First-principles data

- S in R$\bar{3}$: r2SCAN+rVV10 volume of the unit cell (hexagonal axes, 18 atoms) 415.1 Å³, volume per atom 23.06 Å³
- InFeSe$_2$ in I4/mcm: DFT (LDA) (remark: doubtful) cell volume (16 atoms) 325.0 Å³, volume per atom 20.31 Å³
- SrLi2 in P6/mmm: DFT (LDA) volume of the unit cell 91.86 Å³, number of atoms in the cell 3
- Li$_2$VF$_6$ in P4$_2$/mnm: r2SCAN+U unit cell volume (18 atoms) 185.9 Å³
- W$_2$FeB$_2$ in Immm: DFT-r2SCAN cell volume 102.2 Å³, number of atoms in the cell 10
- KCa$_2$BiO$_5$ in Immm: DFT-r2SCAN conventional cell volume (Z = 2) 277.9 Å³
- NiSnO$_3$ in R3c: DFT-PBEsol (remark: not the ground state) cell volume (hexagonal axes) 327.4 Å³, number of formula units Z 6, volume per atom 10.91 Å³
- WRuNi$_2$ in I$\bar{4}$m2: r2SCAN+rVV10 unit cell volume (8 atoms) 99.62 Å³
- Ag$_3$AuS$_2$ in Ibam: r2SCAN+D3(BJ)-ATM (remark: doubtful: it relaxed to a cell whose proportions differ from the given one's by over 8%) cell volume 460.4 Å³, number of formula units Z 4, volume per atom 19.18 Å³
- RbGdHgTe3 in Cmcm: r2SCAN+rVV10 cell volume V (24 atoms) 843.8 Å³, volume per atom 35.16 Å³
- GaSi in P$\bar{1}$: DFT-r2SCAN unit cell volume (Z = 40) 1586 Å³
- B4NP2Sb in Pm: DFT-PBEsol volume of the conventional unit cell 92.41 Å³, number of atoms in the cell 8